Simulation summary

1. AuGa3La (Cmcm, No. 63): r²SCAN width of hyperbolic range 0.00 eV, mean interband ε2 from 800 to 2500 nm 28
2. Ni2Pt2SiSn (P4mm, No. 99): r²SCAN width of hyperbolic range 0.00 eV, mean interband ε2 from 800 to 2500 nm 36
3. Ba2Cu3NiSi2 (P3m1, No. 156): r²SCAN width of hyperbolic range 0.00 eV, mean interband ε2 from 800 to 2500 nm 21
4. Al5ErPt3 (Pnma, No. 62): r²SCAN width of hyperbolic range 0.00 eV, mean interband ε2 from 800 to 2500 nm 46